Computed values

With r2SCAN+rVV10, we obtain for Tb3Zn2 (I4/mmm) a cell volume V of 241.9 Å³ and a number of formula units Z of 2.

With r2SCAN+rVV10, we obtain for CsAlSiO4 (C2/m) a cell volume V (Z = 4) of 449.7 Å³.

Calculations on BaCaAl4 (P-3m1) with r2SCAN yield a cell volume V of 283.0 Å³ and a number of formula units Z of 2.

Calculations on Bi2Te3 (R-3m) with PBE+D3(BJ) yield a cell volume V (hexagonal axes, 15 atoms) of 501.5 Å³.

Calculations on RbRh2Sb2 (I4/mmm) with r2SCAN+rVV10 yield a cell volume V of 259.8 Å³, a number of atoms in the cell of 10 and a volume per atom of 25.98 Å³.

With SevenNet-l3i5+D3(BJ) (machine-learned potential), we obtain for RhAl3S6 (R-3) a cell volume V (hexagonal axes) of 507.7 Å³ and a number of atoms in the cell of 30.

With r2SCAN+SOC, we obtain for NbMoAs2 (Imm2) a cell volume V (8 atoms) of 134.7 Å³.

With rev-vdW-DF2, we obtain for gamma-CsPbI3 (Pnma) a cell volume V (20 atoms) of 937.6 Å³.

Calculations on U3Hf6P10 (P1) with r2SCAN yield a cell volume V (19 atoms) of 383.6 Å³.

With r2SCAN, we obtain for ZnCo2S4 (Fd-3m) a cell volume V of 879.8 Å³, a number of formula units Z of 8 and a volume per atom of 15.71 Å³.

With r2SCAN, we obtain for Ba2Se3S (Pc) a cell volume V of 393.4 Å³, a number of formula units Z of 2 and a volume per atom of 32.79 Å³.

Calculations on In2O (Pn-3m) with PET-OMAD-S (machine-learned potential) yield a cell volume V of 128.6 Å³ and a number of atoms in the cell of 6.

With HSEsol, we obtain for LiBa4Ga5Se12 (P-421c) a cell volume V (Z = 2) of 1191 Å³ and a volume per atom of 27.07 Å³.

With MACE-MPA-0 (machine-learned potential), we obtain for MgCuZnO3 (P3m1) a cell volume V of 73.40 Å³, a number of atoms in the cell of 6 and a volume per atom of 12.23 Å³.

With r2SCAN, we obtain for HfMnNi6 (P63/mmc) a cell volume V (16 atoms) of 190.9 Å³.

Calculations on MgPb3SeSTe2 (Pm) with PBEsol yield a cell volume V of 243.1 Å³ and a number of formula units Z of 1.